Simulation summary

1. hcp Au: DFT (LDA) conventional cell volume 33.25 Å³, number of atoms in the cell 2
2. MgBeCd4Se2Te4 (C2): OFR2 cell volume (24 atoms) 707.7 Å³
3. SrFeN (Cmcm): DFT-r2SCAN unit cell volume (Z = 4) 242.8 Å³
4. Ba4CaZn5 (P4/mmm): DFT-r2SCAN unit cell volume 318.6 Å³, number of atoms in the cell 10, volume per atom 31.86 Å³
5. InAl3P4 (R3m): GFN1-xTB (tight binding) unit cell volume (hexagonal axes) 545.2 Å³, number of formula units Z 3, volume per atom 22.72 Å³
6. MgCd2Zn3O6 (P31m): DFT-r2SCAN volume of the conventional unit cell 158.0 Å³, number of atoms in the cell 12, volume per atom 13.17 Å³
7. GaNbS4 (R-3m): PET-MAD-S 1.6 (machine-learned potential) volume of the unit cell (hexagonal axes) 346.3 Å³, number of atoms in the cell 18, volume per atom 19.24 Å³
8. ordered Hf0.5Zr0.5O2 (I4_1/a): PET-OMat-S (machine-learned potential) volume of the unit cell 273.6 Å³, number of atoms in the cell 24, volume per atom 11.40 Å³
9. Fe3Pd (P4/nmm): DFT-r2SCAN cell volume (8 atoms) 102.6 Å³
10. hcp Ti: DFT-HSE06 cell volume (2 atoms) 34.37 Å³
11. Sn2GePb5 (Cmm2): DFT-PBEsol volume of the conventional unit cell (Z = 2) 593.7 Å³, volume per atom 37.10 Å³
12. Ba2CuZnGa2 (P-6m2): DFT-PBEsol cell volume V (6 atoms) 158.5 Å³
13. MgO (R3m): rigid-ion Morse (force field) unit cell volume (hexagonal axes) 362.9 Å³, number of formula units Z 15
14. TaSi3Ge4 (P-43m): vdW-DF unit cell volume (Z = 1) 197.2 Å³, volume per atom 24.65 Å³
15. Cs2TlInBr4 (P2/m): MACE-MPA-0 (machine-learned potential) unit cell volume (8 atoms) 350.0 Å³
16. bowieite (Rh2S3): HSE06+D3 volume of the unit cell 299.4 Å³, number of formula units Z 4